First-principles data

We ran r2SCAN+D3(BJ) on C₁₄H₁₈Ag₂Cl₄As₂ [No. 12] and found that its V/N is 12.0 Å3/atom.